formula  symmetry  case  method  remark  result
PrInO3  Pnma  interstitial Pr  r2SCAN with HSE06 band edges  further charges may be stable; 4f levels left out  trap level E_t − E_v (+/2+) 3.04 eV; trap depth E_c − E_t (+/2+) 1.17 eV; trap level E_t − E_v (0/+) 4.19 eV; trap depth E_c − E_t (0/+) 0.01 eV
NbV3Ru2  Cmmm  -  DFT (r2SCAN)  -  spectral width of the hyperbolic regime 0.00 eV; mean imaginary dielectric constant ε₂ due to interband transitions at wavelengths of 800 to 2500 nm 68